Computed values

formula; space group; system; theory; remark; result; expt.
orthorhombic In5 Ir1 La1 Pt1; Imm2; -; r²SCAN; -; density of states at the Fermi energy 0.29 per eV per atom; -
tetragonal Ag2 As1 Cu1 Se4 (312) surface; I-4; -; r2SCAN+rVV10; -; surface energy 0.5 J/m2; -
La5Ir2Sn2; Cmce; 119Sn Mössbauer spectrum; r²SCAN; -; "Sn isomer shift relative to CaSnO3 or SnO2 2.15 mm/s; ΔE_Q(Sn) -2.08 mm/s; principal EFG component V_zz at the Sn site 24.9 ×10²¹ V/m²; EFG asymmetry parameter η at the Sn site 0.19"; -
beta-Ca3Al2N4; -; N antisite on the Al site (N_{Al}), in the growth that favours it most; r2SCAN with HSE06 band edges; -; "formation energy in the +2 charge state with the Fermi level at the valence band maximum 2.72 eV; formation energy in the +1 charge state with the Fermi level at the valence band maximum 4.05 eV; formation energy in the 0 charge state with the Fermi level at the valence band maximum 5.29 eV; formation energy in the -1 charge state with the Fermi level at the valence band maximum 7.16 eV; formation energy in the -2 charge state with the Fermi level at the valence band maximum 9.11 eV; formation energy in the -3 charge state with the Fermi level at the valence band maximum 11.78 eV"; -
cubic Mg6 Mn1 Se8; Fm-3m; -; r2SCAN shifted to the HSE06 gap; -; "589 nm absorption coefficient due to k-conserving transitions 9.4 per μm; ideal solar cell efficiency for a 0.5 μm thick absorber with direct absorption only 15.2 %"; -
tetragonal Au2 Ca1 Sn2; P4/nmm; -; r²SCAN; -; V/N 24 Å^3/atom; -
orthorhombic Al1 La4 Li1 O8; Cmmm; -; r2SCAN shifted to the HSE06 gap; -; "static index of refraction (electronic only) 2.06; electronic contribution to the dielectric constant 4.25; 589 nm refractive index 2.10; long-wavelength refractive-index anisotropy 0.076; birefringence at 589 nm 0.079; ν_d 39"; -
orthorhombic Al1 Mn1 Si1; Fdd2; -; r²SCAN; -; calculated minimum direct band gap 0.96 eV; -
tetragonal Mg2 P1 Rb2 Sb1; P4mm; -; GGA-PBEsol; -; "elastic stiffness coefficient c13 13.42 GPa; elastic stiffness coefficient c33 32.85 GPa; elastic stiffness coefficient c44 11.51 GPa; Poisson's ratio ν_H in the Hill approximation 0.223; longitudinal wave speed c_L in a polycrystal 3.638 km/s; transverse sound velocity v_t of the polycrystalline aggregate 2.173 km/s"; -
Cr4O2SeS; Pm; -; r²SCAN; -; separation of the two highest valence bands in the VBM spin channel 0.00 eV; -
melt-quenched amorphous Zn0.8Si0.2O1.2; -; -; r2SCAN+rVV10; a learned potential made the glass; "density 4.846 g/cm³; modulus of elasticity 84.924 GPa; mean coordination of the cations 4.170; average bond length 1.916 angstrom; energy of formation -1.941 eV per atom"; -
cubic Bi2 Hf3 Ru8 Sc3 (321) surface; Pm-3m; -; GGA-PBEsol; -; surface energy 2.2 J/m2; -
monoclinic Sb2 Se3; P21/c; -; r2SCAN+rVV10; -; vdW-corrected r2SCAN phonon thermal conductivity κ_ph in the direction of best heat conduction at 300 K 1.8 W m-1 K-1; -
orthorhombic Au5 Sn1 Y6; Cmmm; recoil-free γ-ray resonance absorption by tin-119; r²SCAN; -; "Sn isomer shift relative to CaSnO3 or SnO2 1.95 mm/s; ΔE_Q(Sn) 0.27 mm/s; principal EFG component V_zz at the Sn site -3.25 ×10²¹ V/m²; EFG asymmetry parameter η at the Sn site 0.25"; -
tetragonal Ni2 Pt1 Zn1; I-4m2; -; GGA-PBEsol; -; frequency of the lowest Γ-point optical mode (negative values denote imaginary frequencies) 136.0 cm^-1; -
wurtzite CdS; P63mc; -; GGA-PBEsol; -; "density 4.873 g/cm³; mean nearest-neighbour (NN) spacing 2.518 angstrom; cell parameter a 4.119 angstrom; lattice parameter c 6.703 angstrom; average distance from the Cd site to its 4 nearest neighbors 2.519 angstrom"; density 4.82 g/cm³ (greenockite, hexagonal), a = 4.13, c = 6.74 Å (wurtzite, 300 K)
melt-quenched amorphous Si0.81P0.19O2.1; -; -; r2SCAN+rVV10; a learned potential made the glass; "average Z*(O) -1.57 e; average Z*(P) 3.40 e; average Z*(Si) 3.25 e"; -
BaSrAuSb; F-43m; -; GGA-PBEsol; -; m_e* 0.14 m_0; -
triclinic Ba2 Ni2 O7 S1 Sr4; P-1; -; GAM; -; calculated band gap E_g 0.4 eV; -
trigonal As1 B1 Ba1 O5; P3121; -; r²SCAN; -; "unsigned quadrupole coupling constant (QCC) of B 0.747 MHz; frequency of the uppermost B NQR line 0.415 MHz; principal EFG component V_zz at the As site 12.4 ×10²¹ V/m²; EFG asymmetry parameter η at the As site 0.97; unsigned quadrupole coupling constant (QCC) of As 93.1 MHz; frequency of the uppermost As NQR line 53.3 MHz"; -
monoclinic Ge1 K1 S4 Tb1; P21; -; r2SCAN+rVV10; -; "elastic shear modulus 17.6 GPa; modulus of elasticity 44.1 GPa; lateral contraction ratio ν 0.25; density 3.80 g/cm³; modulus of hydrostatic compression 28.2 GPa; universal anisotropy factor A_U 1.1"; -
triclinic Ag2 S1 Se3 Si1 Sr1; P1; -; r2SCAN+rVV10; -; specific heat c_v at 298 K 0.310 J g⁻¹ K⁻¹; -
Ba4CaSn3O12; Im-3m; -; r²SCAN; -; "PDOS(E_F) of barium 5d orbitals per eV per atom of Ba 0.043; PDOS(E_F) of calcium 3d orbitals per eV per atom of Ca 0.019; PDOS(E_F) of tin 5s orbitals per eV per atom of Sn 0.001; PDOS(E_F) of tin 5p orbitals per eV per atom of Sn 0.009; PDOS(E_F) of oxygen 2p orbitals per eV per atom of O 0.79"; -
rhombohedral Al1 In1 O2; R-3m; -; r2SCAN + SOC; The undoped crystal's own electrons and holes change the coefficient by 10 μV/K or more up to 10¹⁸ per cm³ at 300 K, up to 10¹⁹ at 600 K and up to 10¹⁹ at 900 K, and the second set's often at heavier doping and lower temperature too. Those values hang on the gap, and on giving electrons and holes the same relaxation time. r2SCAN usually makes a gap too narrow. HSE06 gives these bands a gap of 0.38 eV; "intrinsic a-axis conductivity per unit relaxation time (σ_a/τ) at T = 300 K 0.18 ×10¹⁸ per Ω m s; intrinsic a-axis conductivity per unit relaxation time (σ_a/τ) at T = 600 K 3.8 ×10¹⁸ per Ω m s; intrinsic a-axis conductivity per unit relaxation time (σ_a/τ) at T = 900 K 12 ×10¹⁸ per Ω m s; conductivity-to-relaxation-time ratio (undoped, c direction, 300 K) 0.0079 ×10¹⁸ per Ω m s; conductivity-to-relaxation-time ratio (undoped, c direction, 600 K) 0.15 ×10¹⁸ per Ω m s; conductivity-to-relaxation-time ratio (undoped, c direction, 900 K) 0.46 ×10¹⁸ per Ω m s"; -
C14H17BF2N4; P-1; -; r2SCAN+rVV10 shifted to the HSE06 gap; -; direct absorption onset at α = 10 μm⁻¹ 1.44 eV; -
monoclinic Al1 In2 P3; C2/m; +0.75% biaxial strain in the (001) plane; WC; -; V/N 20 Å^3/atom; -
orthorhombic Ag1 Au1 In4 Yb2; Amm2; +3% uniaxial strain along [010], other dimensions held; r²SCAN; -; "strain energy per atom 6.885 meV/atom; uniaxial stress (+ tensile, − compressive) 3.132 GPa"; -
La3Cu2Au3; Cmcm; -; r²SCAN; -; total DOS at the Fermi energy calculated with SOC 0.71 per eV per atom; -
melt-quenched amorphous Ta0.52Y0.37Si0.11O2.08; -; -; r2SCAN+rVV10; a learned potential made the glass; "c_v (harmonic, 500 K) 0.412 J g⁻¹ K⁻¹; c_v (harmonic, 600 K) 0.427 J g⁻¹ K⁻¹"; -
Mn2PdO6; C2/m; at 300 K; r2SCAN+U+rVV10; -; "κ_ph 100 W m-1 K-1; phonon thermal conductivity of the isotopically pure crystal 110 W m-1 K-1; lattice contribution to the thermal conductivity with 100 nm grains 45 W m-1 K-1; lattice thermal diffusivity α_L 39 mm²/s; C_V 2.66 MJ/(m³ K); C_v-weighted anharmonic phonon linewidth as % of frequency 0.29"; -
hexagonal Al5 Li1; P6/mmm; -; r2SCAN+rVV10; -; calculated band gap E_g 0.0 eV; -
monoclinic Ag2 Nb1 Se4 Ti1; Cm; -; r2SCAN+rVV10; -; "density 6.67 g/cm³; energy above the convex hull of competing phases 109 meV/atom; atomisation energy per atom 4.36 eV per atom; density of states at the Fermi energy 0.14 per eV per atom"; -